Crystal; Space group; Functional; Lowest Γ-point optical phonon frequency from a machine-learned potential (negative if imaginary) [1/cm]; ML-potential frequency of the top Gamma-point phonon excluding the LO shift [1/cm]; Lowest cell-doubling zone-boundary phonon frequency (MLIP, imaginary modes shown as negative) [1/cm]; Imaginary soft-mode frequency from an ML potential (most negative value, 0 if none) [1/cm]; Maximum phonon frequency (machine-learning potential) [1/cm]; Mean phonon frequency ⟨ω⟩ (MLIP) [1/cm]
Al2GaLiO5; Ima2; a learned potential, harmonic, on a structure that the potential relaxed and DFT didn't; 74; 906; 77; 0; 1001; 453